{"compound": "LaCu3", "space_group": "#62", "method": "DFT-r2SCAN", "energy above the convex hull [meV atom⁻¹]": 23, "atomisation energy per atom [eV/atom]": 4.05, "total density of states (TDOS) at E_F [per eV per atom]": 0.45, "bare electronic specific heat coefficient γ [mJ/(mol K²)]": 4.28, "D_calc [g/cm3]": 7.80}
{"compound": "ErFeC2", "space_group": "#38", "method": "DFT-r2SCAN", "energy above the convex hull [meV atom⁻¹]": 29, "total density of states (TDOS) at E_F [per eV per atom]": 0.40, "bare electronic specific heat coefficient γ [mJ/(mol K²)]": 3.76, "D_calc [g/cm3]": 8.59, "non-4f contribution to the total magnetic moment [μB per formula unit]": 0.00}
{"compound": "Rh4SbTe3", "space_group": "#194", "method": "r2SCAN, quasi-harmonic to first order, at constant pressure, with the electrons' part, if any", "r2SCAN-calculated heat capacity Cp at 300 K [J/(mol K)]": 202.4}
{"compound": "NaYGeO4", "space_group": "Pnma", "method": "DFT-r2SCAN", "molar heat capacity at constant volume at 50 K [J/(mol K)]": 20.3, "molar heat capacity at constant volume at 100 K [J/(mol K)]": 59.5, "molar heat capacity at constant volume at 200 K [J/(mol K)]": 109.9, "molar heat capacity at constant volume at 298 K [J/(mol K)]": 135.1, "molar heat capacity at constant volume at 600 K [J/(mol K)]": 161.7, "molar heat capacity at constant volume at 1000 K [J/(mol K)]": 169.4}
{"compound": "CaMgNi10", "space_group": "#47", "method": "DFT-r2SCAN", "energy above the convex hull [meV atom⁻¹]": 58, "atomisation energy per atom [eV/atom]": 4.22, "total density of states (TDOS) at E_F [per eV per atom]": 0.89, "bare electronic specific heat coefficient γ [mJ/(mol K²)]": 25.2, "D_calc [g/cm3]": 6.98}
{"compound": "RbK2PuI8", "space_group": "P-1", "method": "r2SCAN+U", "energy above the convex hull [meV atom⁻¹]": 58, "total density of states (TDOS) at E_F [per eV per atom]": 0.37, "bare electronic specific heat coefficient γ [mJ/(mol K²)]": 10.6, "D_calc [g/cm3]": 4.48, "N(E_F) including spin-orbit coupling [per eV per atom]": 0.35}
{"compound": "YRuPt", "space_group": "#74", "method": "PBEsol+DMFT", "electronic specific-heat coefficient γ [mJ/(mol K²)]": 6.198}
{"compound": "Mo5S6", "space_group": "#163", "method": "PBEsol+DMFT", "electronic specific-heat coefficient γ [mJ/(mol K²)]": 18.50}
{"compound": "Y4MgAl2", "space_group": "#166", "method": "DFT-r2SCAN", "energy above the convex hull [meV atom⁻¹]": 81, "atomisation energy per atom [eV/atom]": 3.87, "total density of states (TDOS) at E_F [per eV per atom]": 0.55, "bare electronic specific heat coefficient γ [mJ/(mol K²)]": 9.10, "D_calc [g/cm3]": 3.81}
{"compound": "Ge4SbPTe4", "space_group": "#160", "system": "temperature: 300", "method": "self-consistent phonons (a learned potential corrected by r2SCAN+rVV10, on DFT's structure as the potential relaxed it when warm)", "SCPH phonon entropy S_ph(300 K) from an ML potential with an r²SCAN correction [J/(mol K)]": 426, "dynamical stabilization temperature (SCPH, r2SCAN-corrected potential) [K]": 0.0}
{"compound": "Ba5Mg2In", "space_group": "Pbam", "method": "DFT-r2SCAN", "energy above the convex hull [meV atom⁻¹]": 50, "atomisation energy per atom [eV/atom]": 2.16, "total density of states (TDOS) at E_F [per eV per atom]": 0.63, "bare electronic specific heat coefficient γ [mJ/(mol K²)]": 11.84, "D_calc [g/cm3]": 3.83}
{"compound": "Nb5Ru6Sn", "space_group": "#71", "method": "DFT-r2SCAN", "energy above the convex hull [meV atom⁻¹]": 48, "atomisation energy per atom [eV/atom]": 6.38, "total density of states (TDOS) at E_F [per eV per atom]": 0.84, "bare electronic specific heat coefficient γ [mJ/(mol K²)]": 23.8, "D_calc [g/cm3]": 10.38, "DFT+SOC formation energy [eV/atom]": -0.280}
{"compound": "Y2IrCoZn", "space_group": "Imm2", "method": "PBEsol+DMFT", "electronic specific-heat coefficient γ [mJ/(mol K²)]": 11.225}
{"compound": "AsTeSe4", "space_group": "#12", "method": "r2SCAN+rVV10", "energy above the convex hull [meV atom⁻¹]": 70, "atomisation energy per atom [eV/atom]": 2.72, "total density of states (TDOS) at E_F [per eV per atom]": 0.45, "bare electronic specific heat coefficient γ [mJ/(mol K²)]": 6.36, "D_calc [g/cm3]": 5.73, "DFT+SOC formation energy [eV/atom]": 0.011}
{"compound": "Rh2AuIn", "space_group": "#225", "method": "DFT-r2SCAN", "energy above the convex hull [meV atom⁻¹]": 101, "atomisation energy per atom [eV/atom]": 4.34, "total density of states (TDOS) at E_F [per eV per atom]": 1.02, "bare electronic specific heat coefficient γ [mJ/(mol K²)]": 9.64, "D_calc [g/cm3]": 13.34, "DFT+SOC formation energy [eV/atom]": -0.176}
{"compound": "CuV2F12", "space_group": "#2", "method": "r2SCAN+rVV10", "S_vib(50 K) [J/(mol K)]": 34, "S_vib(100 K) [J/(mol K)]": 105, "S_vib(200 K) [J/(mol K)]": 240, "S_vib(298 K) [J/(mol K)]": 350, "S_vib(600 K) [J/(mol K)]": 578, "S_vib(1000 K) [J/(mol K)]": 760}